First-principles data

At the r2SCAN level, Laves phase Ti2Ni3Si shows a unit-cell volume of 148.4 Å³ and a number of formula units Z of 2.
At the PBE level, RuCl2F2 in No. 148 shows a unit-cell volume (hexagonal axes, Z = 9) of 919.4 Å³.
According to r2SCAN, SrSn3S4 in No. 6 has a unit-cell volume of 204.2 Å³ and a number of formula units Z of 1.
According to r2SCAN, MgBi2 in No. 98 has a unit-cell volume (12 atoms) of 403.1 Å³ and a volume per atom of 33.59 Å³.
According to r2SCAN, ZrPdSn in No. 194 has a unit-cell volume of 115.8 Å³, a number of formula units Z of 2 and a volume per atom of 19.30 Å³.
According to r2SCAN, TiMnRuAl in No. 216 has a unit-cell volume (Z = 4) of 223.7 Å³.
At the r2SCAN level, InMo6Se4S4 in P1 shows a unit-cell volume of 301.9 Å³ and a number of atoms in the cell of 15.
According to r2SCAN, MoTi2SiC4 in No. 156 has a unit-cell volume (8 atoms) of 98.53 Å³ and a volume per atom of 12.32 Å³.
At the r2SCAN level, WO2 in No. 88 shows a unit-cell volume of 1066 Å³ and a number of atoms in the cell of 96.
According to PBEsol, ZnGeO3 in No. 167 has a unit-cell volume (hexagonal axes) of 330.1 Å³ and a number of atoms in the cell of 30.
According to LDA, Ti2SiGe in No. 187 has a unit-cell volume of 66.07 Å³, a number of formula units Z of 1 and a volume per atom of 16.52 Å³.
According to r2SCAN+rVV10, AgRhBr4 in No. 12 has a unit-cell volume (12 atoms) of 302.3 Å³ and a volume per atom of 25.19 Å³.